First-principles data

monoclinic iron nickel aluminum silicide FeNi₃Al₂Si₂ (P2₁, monoclinic) by r2SCAN → unit cell volume 183.8 Å³, number of atoms in the cell 16, volume per atom 11.49 Å³
cubic MoGa₆ intermetallic (Fm3̄m, cubic) by PBEsol (remark: doubtful) → unit cell volume (28 atoms) 468.3 Å³, volume per atom 16.72 Å³
rhombohedral Co₈GeSi₇ (R3, rhombohedral) by PBEsol → unit cell volume (hexagonal axes) 514.6 Å³, number of formula units Z 3
tetragonal Y₃Os₂Au intermetallic (P4/mmm, tetragonal) by HSE06 → unit cell volume 124.5 Å³, number of atoms in the cell 6
tetragonal HfPd₂Cu intermetallic (I4/mmm, tetragonal) by r2SCAN → unit cell volume 122.0 Å³, number of formula units Z 2, volume per atom 15.25 Å³
tetragonal Sr₂NaCBr (P4mm, tetragonal) by PBE → unit cell volume 154.4 Å³, number of formula units Z 1, volume per atom 30.88 Å³
famatinite-type Ga₃InN₄ by r2SCAN → unit cell volume (16 atoms) 197.2 Å³
tetragonal CrIr₂Zn intermetallic (P4/mmm, tetragonal) by MACE-MPA-0 (machine-learned potential) → unit cell volume (Z = 1) 54.74 Å³
trigonal GeTiO₄ (P312, trigonal) by rigid-ion Morse (force field) (remark: doubtful) → unit cell volume (Z = 2) 264.1 Å³
orthorhombic cesium gadolinium mercury selenide CsGdHgSe₃ (Cmcm, orthorhombic) by BEEF-vdW → unit cell volume (Z = 4) 819.8 Å³, volume per atom 34.16 Å³
trigonal CoAs₂O₆ (P3̄1m, trigonal) by HSE06 → unit cell volume 89.10 Å³, number of atoms in the cell 9
orthorhombic Ca₃Ag₂Zn intermetallic (Cmmm, orthorhombic) by PBEsol → unit cell volume 287.2 Å³, number of formula units Z 2
orthorhombic strontium zinc manganese selenide SrZnMnSe₃ (Cmcm, orthorhombic) by r2SCAN → unit cell volume 569.8 Å³, number of atoms in the cell 24
tetragonal Ca₂MgAg₄Cd₃ intermetallic (P4̄m2, tetragonal) by PBEsol → unit cell volume (10 atoms) 224.1 Å³
trigonal Zn₇CdS₇Se (P3m1, trigonal) by r2SCAN → unit cell volume 329.2 Å³, number of atoms in the cell 16
hexagonal cerium lithium germanide CeLiGe (P6₃/mmc, hexagonal) by PET-OMat-S (machine-learned potential) → unit cell volume 131.0 Å³, number of atoms in the cell 6, volume per atom 21.84 Å³